Task: estimate the DFT-r2SCAN result for VNi15Ge4 (P4/mmm).
Answer: cell volume V (20 atoms) 219.8 Å³ and volume per atom 10.99 Å³

Task: estimate the DFT-PBE result for rhombohedral Nb₂NaKO₆ (R3).
Answer: cell volume V (hexagonal axes) 434.4 Å³ and number of atoms in the cell 30

Task: estimate the DFT-r2SCAN result for orthorhombic Al₂GaInN₄ (Pmm2).
Answer: cell volume V 94.38 Å³, number of atoms in the cell 8 and volume per atom 11.80 Å³

Q: What does DFT-HSE06 give for cubic GaRhFeZr (F4̄3m)?
A: The cell volume V is 232.4 Å³, the number of formula units Z is 4 and the volume per atom is 14.52 Å³.

Task: estimate the BEEF-vdW result for tetragonal WOCl₄ (I4).
Answer: cell volume V (Z = 2) 326.4 Å³

Q: What does DFT-r2SCAN give for ScSe (P63/mmc)?
A: The cell volume V (Z = 2) is 82.60 Å³ and the volume per atom is 20.65 Å³.

Q: What does PET-OMAD-S+D3(BJ) (machine-learned potential) give for MoSSe (P-6m2)?
A: The cell volume V (6 atoms) is 104.5 Å³.

Q: What does r²SCAN+SOC give for Sc3Bi2Se (Immm)?
A: The cell volume V is 297.2 Å³ and the number of formula units Z is 2.

Q: What does DFT-r2SCAN give for orthorhombic AgRhWV (Pmmm)?
A: The cell volume V (4 atoms) is 58.71 Å³.

Task: estimate the HISS+SOC result for cubic SnPtLuLi (F4̄3m).
Answer: cell volume V 285.7 Å³ and number of atoms in the cell 16

Task: estimate the B3LYP result for Ba3Zr2O7 (I4/mmm).
Answer: cell volume V (24 atoms) 394.6 Å³ and volume per atom 16.44 Å³

Q: What does r²SCAN+D3(BJ)-ATM give for MoAl (Fd-3m)?
A: The cell volume V is 236.2 Å³ and the number of formula units Z is 8.

Task: estimate the HSEsol result for rhombohedral Hg₂SrBaO₄ (R3m).
Answer: cell volume V (hexagonal axes, 24 atoms) 502.3 Å³

Q: What does DFT-r2SCAN give for cubic PdFe₄Nb (F4̄3m)?
A: The cell volume V (Z = 4) is 317.2 Å³.

Q: What does DFT-r2SCAN give for orthorhombic La₂AsTe (Pmmn)?
A: The cell volume V is 256.0 Å³ and the number of formula units Z is 2.

Q: What does PET-MAD-S 1.6 (machine-learned potential) give for tetragonal Ru₂Si₃ (P4̄c2)?
A: The cell volume V (20 atoms) is 275.8 Å³.